Simulation summary

Task: estimate the r²SCAN result for a random mixed crystal of Zr5Pt2.25Sb0.75 [P63/mcm].
Answer: average Zr–Pt bond length 2.92 angstrom, average Zr–Sb bond length 2.99 angstrom, mean separation between nearest-neighbor platinum atoms 3.22 angstrom, average Pt–Sb bond length 3.43 angstrom and mean separation between nearest-neighbor antimony atoms 3.44 angstrom

Task: estimate the r²SCAN result for a random mixed crystal of CuBS0.219Se1.781 [I-42d].
Answer: average Cu–S bond length 2.27 angstrom, average Cu–Se bond length 2.38 angstrom, average B–S bond length 1.96 angstrom and average B–Se bond length 2.09 angstrom